Computed values

## C₅H₆AgNO₃ (space group P2₁/c, no. 14)
r2SCAN+rVV10 results
bulk over shear modulus: 2.39
longitudinal sound speed: 3.27 km/s
transverse sound speed: 1.69 km/s
mean sound speed: 1.90 km/s
Debye temperature: 270 K
minimum lattice thermal conductivity: 0.85 W/(m K)

## Hf₂Bi (space group C2/m, no. 12)
r2SCAN meta-GGA results
remark: metallic, and in good metals electrons carry most of the heat
bulk over shear modulus: 1.91
longitudinal sound speed: 3.62 km/s
transverse sound speed: 2.01 km/s
mean sound speed: 2.24 km/s
Debye temperature: 232 K
minimum lattice thermal conductivity: 0.52 W/(m K)

## Cs₃Bi₇Se₁₂ (space group Cm, no. 8)
r2SCAN+rVV10 results
bulk over shear modulus: 1.78
longitudinal sound speed: 2.93 km/s
transverse sound speed: 1.66 km/s
mean sound speed: 1.85 km/s
Debye temperature: 172 K
minimum lattice thermal conductivity: 0.34 W/(m K)

## MnTa₃S₆ (space group P6₃22, no. 182)
r2SCAN meta-GGA results
remark: metallic, and in good metals electrons carry most of the heat
bulk over shear modulus: 1.45
longitudinal sound speed: 4.64 km/s
transverse sound speed: 2.78 km/s
mean sound speed: 3.08 km/s
Debye temperature: 348 K
minimum lattice thermal conductivity: 0.82 W/(m K)